We ran r²SCAN+rVV10 on monoclinic As1 S6 Sb3 in P2₁/m and found that its effective mass of electrons along the crystallographic b axis is 0.15 m_0, its electron mass 7° off the [101] direction is 2.0 m_0 and its electron mass 10° off the [101̄] direction is 4.2 m_0.